Simulation summary

compound	symmetry	functional	magnetic moment [μB per atom]
PdIn2Se4	C2/c	r2SCAN+rVV10	0.0
GaNi₁₂Co₃	P4/mmm	DFT-r2SCAN	0.9
Al₃HfSc₁₂	P4/mmm	DFT-r2SCAN	0.2
RhMnRbCl₆	P312	r2SCAN+U+rVV10	0.6